Calculated properties

We ran r²SCAN+rVV10 shifted to the HSE06 gap on C14H8Mn2MoN12 [P-1] and found that its refractive index at 589 nm (at 20° from b) is 1.74, its refractive index at 589 nm (at 14° from c) is 1.84 and its refractive index at 589 nm (at 32° from a) is 1.87.